Sc4SbTe3 in I4/mmm was studied in vdW-DF3-opt2, where its unit cell volume (16 atoms) equals 398.9 Å³.
In2Ga4As5P in #8 was studied in SevenNet-l3i5 (machine-learned potential), where its volume of the conventional unit cell equals 602.2 Å³, its number of atoms in the cell equals 24 and its volume per atom equals 25.09 Å³.
TaMoW2CN3 in #156 was studied in PBE, where its volume of the conventional unit cell (8 atoms) equals 83.80 Å³ and its volume per atom equals 10.47 Å³.
Mg2SSe in #156 was studied in PBEsol, where its unit cell volume equals 97.07 Å³, its number of formula units Z equals 1 and its volume per atom equals 24.27 Å³.